Formula, Symmetry, Theory, Result
Br6CeMn, #162, r2SCAN+U+rVV10, N_V (300 K) 5.5e+20 cm^-3; spacing between the uppermost valence band and the next one of like spin 0.00 eV; energy offset to the valence-band maximum of the other spin channel 0.21 eV
CdF6LiMo, #163, r2SCAN+U, N_V (300 K) 5.6e+20 cm^-3; spacing between the uppermost valence band and the next one of like spin 0.00 eV; energy offset to the valence-band maximum of the other spin channel 2.76 eV
AgMnSe2, #6, r²SCAN, N_V (300 K) 5.3e+18 cm^-3; spacing between the uppermost valence band and the next one of like spin 1.09 eV; energy offset to the valence-band maximum of the other spin channel 0.12 eV
Cd2MgO6Pu, #146, r²SCAN, N_V (300 K) 9.4e+20 cm^-3; spacing between the uppermost valence band and the next one of like spin 0.69 eV; energy offset to the valence-band maximum of the other spin channel 0.87 eV
LaMnO4, P21/c, r2SCAN+U, N_V (300 K) 6.8e+19 cm^-3; spacing between the uppermost valence band and the next one of like spin 0.00 eV; energy offset to the valence-band maximum of the other spin channel 1.20 eV
K4TcO5, I4, r²SCAN, N_V (300 K) 1.1e+21 cm^-3; spacing between the uppermost valence band and the next one of like spin 1.70 eV; energy offset to the valence-band maximum of the other spin channel 1.45 eV
B4NiO10Sc2, #14, r2SCAN+U, N_V (300 K) 1.5e+20 cm^-3; spacing between the uppermost valence band and the next one of like spin 0.00 eV; energy offset to the valence-band maximum of the other spin channel 0.64 eV
RbPd(SO4)2, P-1, r²SCAN, N_V (300 K) 6e+20 cm^-3; spacing between the uppermost valence band and the next one of like spin 0.24 eV; energy offset to the valence-band maximum of the other spin channel 0.07 eV
BaS3V, #62, r²SCAN, N_V (300 K) 5.2e+20 cm^-3; spacing between the uppermost valence band and the next one of like spin 0.00 eV; energy offset to the valence-band maximum of the other spin channel 0.53 eV
Cl6CoLi2Mn, #146, r2SCAN+U, N_V (300 K) 1.1e+21 cm^-3; spacing between the uppermost valence band and the next one of like spin 0.00 eV; energy offset to the valence-band maximum of the other spin channel 0.45 eV
FrO8, #71, r²SCAN, N_V (300 K) 5.5e+20 cm^-3; spacing between the uppermost valence band and the next one of like spin 1.88 eV; energy offset to the valence-band maximum of the other spin channel 0.50 eV
Ba2Cl8CsV, #10, r2SCAN+U+rVV10, N_V (300 K) 2.9e+20 cm^-3; spacing between the uppermost valence band and the next one of like spin 0.01 eV; energy offset to the valence-band maximum of the other spin channel 0.17 eV
F6Mg2V, #136, r2SCAN+U, N_V (300 K) 9.9e+20 cm^-3; spacing between the uppermost valence band and the next one of like spin 0.00 eV
Cl6MgNaV, #163, r2SCAN+U, N_V (300 K) 4.3e+20 cm^-3; spacing between the uppermost valence band and the next one of like spin 0.00 eV; energy offset to the valence-band maximum of the other spin channel 0.93 eV
AsBr6NiRb, #149, r2SCAN+U+rVV10, N_V (300 K) 8.2e+20 cm^-3; spacing between the uppermost valence band and the next one of like spin 0.25 eV; energy offset to the valence-band maximum of the other spin channel 0.05 eV
CeNa2S4Y, #10, r²SCAN, N_V (300 K) 1.3e+21 cm^-3; spacing between the uppermost valence band and the next one of like spin 2.02 eV; energy offset to the valence-band maximum of the other spin channel 2.07 eV
FMgMn5O9, #1, r2SCAN+U, N_V (300 K) 1.7e+21 cm^-3; spacing between the uppermost valence band and the next one of like spin 0.11 eV; energy offset to the valence-band maximum of the other spin channel 0.01 eV
Br7FeTe, #1, r2SCAN+U+rVV10, N_V (300 K) 2.4e+20 cm^-3; spacing between the uppermost valence band and the next one of like spin 0.01 eV; energy offset to the valence-band maximum of the other spin channel 0.04 eV
Ra2CmOsO6, #225, r²SCAN, N_V (300 K) 4.5e+20 cm^-3; spacing between the uppermost valence band and the next one of like spin 0.00 eV; energy offset to the valence-band maximum of the other spin channel 0.53 eV
Cl8NpSn2Tl, #2, r2SCAN+rVV10, N_V (300 K) 8e+20 cm^-3; spacing between the uppermost valence band and the next one of like spin 0.07 eV; energy offset to the valence-band maximum of the other spin channel 1.43 eV
Co3MgNiO8, #166, r2SCAN+U, N_V (300 K) 1.6e+20 cm^-3; spacing between the uppermost valence band and the next one of like spin 0.49 eV; energy offset to the valence-band maximum of the other spin channel 0.48 eV
H2LiO8P2V, #18, r2SCAN+U, N_V (300 K) 7.2e+19 cm^-3; spacing between the uppermost valence band and the next one of like spin 0.13 eV; energy offset to the valence-band maximum of the other spin channel 1.62 eV
PbPu(BO3)2, R-3, r²SCAN, N_V (300 K) 5.6e+20 cm^-3; spacing between the uppermost valence band and the next one of like spin 0.22 eV; energy offset to the valence-band maximum of the other spin channel 0.65 eV
Li2NiNpO6, #1, r2SCAN+U, N_V (300 K) 5.2e+19 cm^-3; spacing between the uppermost valence band and the next one of like spin 0.42 eV; energy offset to the valence-band maximum of the other spin channel 0.26 eV
Li3O10P2V2, #2, r2SCAN+U, N_V (300 K) 1.7e+20 cm^-3; spacing between the uppermost valence band and the next one of like spin 0.22 eV; energy offset to the valence-band maximum of the other spin channel 2.16 eV
Fe8GaO16Zn3, #6, r2SCAN+U, N_V (300 K) 1.4e+20 cm^-3; spacing between the uppermost valence band and the next one of like spin 1.74 eV; energy offset to the valence-band maximum of the other spin channel 0.97 eV
MoNa2O6U, #14, r2SCAN+U, N_V (300 K) 7.2e+19 cm^-3; spacing between the uppermost valence band and the next one of like spin 0.00 eV; energy offset to the valence-band maximum of the other spin channel 2.03 eV
CuTiF6, I4/mmm, r²SCAN, N_V (300 K) 3.1e+20 cm^-3; spacing between the uppermost valence band and the next one of like spin 1.04 eV; energy offset to the valence-band maximum of the other spin channel 0.84 eV
C18H12CuN6S4, #2, r2SCAN+rVV10, N_V (300 K) 2.9e+20 cm^-3; spacing between the uppermost valence band and the next one of like spin 0.26 eV; energy offset to the valence-band maximum of the other spin channel 0.24 eV
MoNiO9P2Zn, #62, r2SCAN+U, N_V (300 K) 1.2e+20 cm^-3; spacing between the uppermost valence band and the next one of like spin 0.00 eV; energy offset to the valence-band maximum of the other spin channel 1.53 eV
C12H20CoN6O8S2, #12, r2SCAN+rVV10, N_V (300 K) 4.2e+20 cm^-3; spacing between the uppermost valence band and the next one of like spin 0.15 eV; energy offset to the valence-band maximum of the other spin channel 0.83 eV
Mn3Si2Te6, #163, r2SCAN+rVV10, N_V (300 K) 2.4e+19 cm^-3; spacing between the uppermost valence band and the next one of like spin 0.00 eV; energy offset to the valence-band maximum of the other spin channel 0.18 eV